Computed values

r2SCAN with spin–orbit coupling predicts that Sr4GeN4 (space group C2/c) has a valence spin splitting of 0.00 meV, a valence spin splitting coefficient α of 0.00 eV Å, a conduction spin splitting of 0.00 meV and a conduction spin splitting coefficient α of 0.00 eV Å.

r2SCAN with spin–orbit coupling predicts that C20H20Br4O8 (space group P-1) has a valence spin splitting of 0.00 meV, a valence spin splitting coefficient α of 0.00 eV Å, a conduction spin splitting of 0.00 meV and a conduction spin splitting coefficient α of 0.00 eV Å.

r2SCAN with spin–orbit coupling gives C26H24CdF2N8O10 (space group P-1) a valence spin splitting of 0.00 meV, a valence spin splitting coefficient α of 0.00 eV Å, a conduction spin splitting of 0.00 meV and a conduction spin splitting coefficient α of 0.00 eV Å.

r2SCAN with spin–orbit coupling gives CsBePaS4 (space group P2_1/m) a valence spin splitting of 0.00 meV, a valence spin splitting coefficient α of 0.00 eV Å, a conduction spin splitting of 0.00 meV and a conduction spin splitting coefficient α of 0.00 eV Å.

r2SCAN with spin–orbit coupling predicts that RbMg2Zn2P3 (space group R-3m) has a valence spin splitting of 0.00 meV, a valence spin splitting coefficient α of 0.00 eV Å, a conduction spin splitting of 0.00 meV and a conduction spin splitting coefficient α of 0.00 eV Å.

r2SCAN with spin–orbit coupling predicts that Sn2Nb2O7 pyrochlore has a valence spin splitting of 0.00 meV, a valence spin splitting coefficient α of 0.00 eV Å, a conduction spin splitting of 0.00 meV and a conduction spin splitting coefficient α of 0.00 eV Å.

r2SCAN with spin–orbit coupling gives ordered GeTe0.5Se0.5 (space group R3m) a valence spin splitting of 230 meV and a conduction spin splitting of 23 meV.

r2SCAN with spin–orbit coupling predicts that RbLiSiH6 (space group P312) has a valence spin splitting of 0.00 meV and a conduction spin splitting of 0.00 meV.

r2SCAN with spin–orbit coupling gives BaB2S4 (space group R-3) a valence spin splitting of 0.00 meV, a valence spin splitting coefficient α of 0.00 eV Å, a conduction spin splitting of 0.00 meV and a conduction spin splitting coefficient α of 0.00 eV Å.

r2SCAN with spin–orbit coupling gives Cs2BiWO4(PO4) (space group Ibca) a valence spin splitting of 0.00 meV, a valence spin splitting coefficient α of 0.00 eV Å, a conduction spin splitting of 0.00 meV and a conduction spin splitting coefficient α of 0.00 eV Å.

r2SCAN with spin–orbit coupling predicts that Ba4Ge3S9Cl2 (space group P6_3) has a valence spin splitting of 19 meV, a valence spin splitting coefficient α of 0.08 eV Å and a conduction spin splitting of 0.00 meV.

r2SCAN with spin–orbit coupling predicts that Rb6O2BrCl (space group Cmmm) has a valence spin splitting of 0.00 meV, a valence spin splitting coefficient α of 0.00 eV Å, a conduction spin splitting of 0.00 meV and a conduction spin splitting coefficient α of 0.00 eV Å.

r2SCAN with spin–orbit coupling predicts that ordered GeTe0.75Se0.25 (space group R3m) has a valence spin splitting of 150 meV, a conduction spin splitting of 44 meV and a conduction spin splitting coefficient α of 0.61 eV Å.

r2SCAN with spin–orbit coupling gives GaSnF4 (space group C2/m) a valence spin splitting of 0.00 meV, a valence spin splitting coefficient α of 0.00 eV Å, a conduction spin splitting of 0.00 meV and a conduction spin splitting coefficient α of 0.00 eV Å.

r2SCAN with spin–orbit coupling gives Ca3Ce2TiP6 (space group C2/m) a valence spin splitting of 0.00 meV, a valence spin splitting coefficient α of 0.00 eV Å, a conduction spin splitting of 0.00 meV and a conduction spin splitting coefficient α of 0.00 eV Å.

r2SCAN with spin–orbit coupling gives RbSbOSe (space group Cc) a valence spin splitting of 140 meV, a conduction spin splitting of 0.00 meV and a conduction spin splitting coefficient α of 0.21 eV Å.

r2SCAN with spin–orbit coupling predicts that Pb2O3 (space group R-3) has a valence spin splitting of 0.00 meV, a valence spin splitting coefficient α of 0.00 eV Å, a conduction spin splitting of 0.00 meV and a conduction spin splitting coefficient α of 0.00 eV Å.

r2SCAN with spin–orbit coupling predicts that RbBa2IO6 (space group R-3) has a valence spin splitting of 0.00 meV, a valence spin splitting coefficient α of 0.00 eV Å, a conduction spin splitting of 0.00 meV and a conduction spin splitting coefficient α of 0.00 eV Å.

r2SCAN with spin–orbit coupling gives C13H12AlCl3N2 (space group P-1) a valence spin splitting of 0.00 meV, a valence spin splitting coefficient α of 0.00 eV Å, a conduction spin splitting of 0.00 meV and a conduction spin splitting coefficient α of 0.00 eV Å.

r2SCAN with spin–orbit coupling gives Zn3(AsO4)2 (space group P2_1/c) a valence spin splitting of 0.00 meV, a valence spin splitting coefficient α of 0.00 eV Å, a conduction spin splitting of 0.00 meV and a conduction spin splitting coefficient α of 0.00 eV Å.

r2SCAN with spin–orbit coupling predicts that C15H11NO3S (space group P-1) has a valence spin splitting of 0.00 meV, a valence spin splitting coefficient α of 0.00 eV Å, a conduction spin splitting of 0.00 meV and a conduction spin splitting coefficient α of 0.00 eV Å.

r2SCAN with spin–orbit coupling gives K2Cr2O7 (space group C2/c) a valence spin splitting of 0.00 meV, a valence spin splitting coefficient α of 0.00 eV Å, a conduction spin splitting of 0.00 meV and a conduction spin splitting coefficient α of 0.00 eV Å.

r2SCAN with spin–orbit coupling predicts that Na2CdSnS4 (space group I-4) has a valence spin splitting of 0.00 meV and a conduction spin splitting of 0.00 meV.

r2SCAN with spin–orbit coupling predicts that Ac2AuP2O (space group C2/m) has a valence spin splitting of 0.00 meV, a valence spin splitting coefficient α of 0.00 eV Å, a conduction spin splitting of 0.00 meV and a conduction spin splitting coefficient α of 0.00 eV Å.

r2SCAN with spin–orbit coupling gives SrSeF6 (space group Fm-3m) a valence spin splitting of 0.00 meV, a valence spin splitting coefficient α of 0.00 eV Å, a conduction split off energy of 0.39 eV, a conduction spin splitting of 0.00 meV and a conduction spin splitting coefficient α of 0.00 eV Å.

r2SCAN with spin–orbit coupling predicts that BaCuSbTe3 (space group P2_1/m) has a valence spin splitting of 0.00 meV, a valence spin splitting coefficient α of 0.00 eV Å, a conduction spin splitting of 0.00 meV and a conduction spin splitting coefficient α of 0.00 eV Å.

r2SCAN with spin–orbit coupling predicts that Sr6N2Po3 (space group I4/mmm) has a valence spin splitting of 0.00 meV, a valence spin splitting coefficient α of 0.00 eV Å, a conduction spin splitting of 0.00 meV and a conduction spin splitting coefficient α of 0.00 eV Å.

r2SCAN with spin–orbit coupling predicts that C16H13BrO (space group P-1) has a valence spin splitting of 0.00 meV, a valence spin splitting coefficient α of 0.00 eV Å, a conduction spin splitting of 0.00 meV and a conduction spin splitting coefficient α of 0.00 eV Å.

r2SCAN with spin–orbit coupling predicts that C4H5N2O3P (space group P2_1/c) has a valence spin splitting of 0.00 meV, a valence spin splitting coefficient α of 0.00 eV Å, a conduction spin splitting of 0.00 meV and a conduction spin splitting coefficient α of 0.00 eV Å.

r2SCAN with spin–orbit coupling gives GaCl3 (space group C2/m) a valence spin splitting of 0.00 meV, a valence spin splitting coefficient α of 0.00 eV Å, a conduction spin splitting of 0.00 meV and a conduction spin splitting coefficient α of 0.00 eV Å.

r2SCAN with spin–orbit coupling gives ZrNbO4F (space group P222_1) a valence spin splitting of 0.00 meV, a conduction spin splitting of 0.00 meV and a conduction spin splitting coefficient α of 0.07 eV Å.

r2SCAN with spin–orbit coupling gives C7H10B2O5 (space group P-1) a valence spin splitting of 0.00 meV, a valence spin splitting coefficient α of 0.00 eV Å, a conduction spin splitting of 0.00 meV and a conduction spin splitting coefficient α of 0.00 eV Å.